First-principles data

## YBiO2Se in P21/m
DFT (r2SCAN) results
ΔE$_{hull}$: 82 meV per atom
energy of cohesion: 5.15 eV per atom
crystallographic density D$_{x}$: 7.02 g/cm3
formation energy E$_{f}$ calculated with spin–orbit coupling (SOC): -2.134 eV per atom

## cubic Cr$_{2}$BeS$_{4}$ in Fd$\bar{3}$m, no. 227
DFT (r2SCAN) results
ΔE$_{hull}$: 0.0 meV per atom
energy of cohesion: 4.33 eV per atom
crystallographic density D$_{x}$: 3.53 g/cm3

## monoclinic InTlP$_{2}$S$_{7}$ in C2, no. 5
r2SCAN+rVV10 results
ΔE$_{hull}$: 2 meV per atom
energy of cohesion: 3.52 eV per atom
crystallographic density D$_{x}$: 3.76 g/cm3
formation energy E$_{f}$ calculated with spin–orbit coupling (SOC): -0.441 eV per atom

## monoclinic NpLiCl$_{5}$ in C2/c, no. 15
r2SCAN+U results
ΔE$_{hull}$: 20 meV per atom
crystallographic density D$_{x}$: 3.25 g/cm3

## C16H18ClN3O2 in P-1
r2SCAN+rVV10 results
ΔE$_{hull}$: 164 meV per atom
energy of cohesion: 4.88 eV per atom
crystallographic density D$_{x}$: 1.43 g/cm3

## monoclinic Sr$_{4}$AsI$_{5}$ in C2/m, no. 12
r2SCAN+rVV10 results
ΔE$_{hull}$: 11 meV per atom
energy of cohesion: 3.67 eV per atom
crystallographic density D$_{x}$: 4.29 g/cm3
formation energy E$_{f}$ calculated with spin–orbit coupling (SOC): -1.842 eV per atom

## monoclinic V$_{6}$KO$_{11}$ in P2$_{1}$, no. 4
r2SCAN+U results
ΔE$_{hull}$: 10 meV per atom
crystallographic density D$_{x}$: 4.52 g/cm3

## orthorhombic Ag$_{2}$BaGeS$_{4}$ in I222, no. 23
DFT (r2SCAN) results
ΔE$_{hull}$: 0.0 meV per atom
energy of cohesion: 3.87 eV per atom
crystallographic density D$_{x}$: 4.81 g/cm3
experiment: Ag2BaGeS4 (tetragonal, I-42m): density 4.898 g/cm³ (calculated from X-ray cell)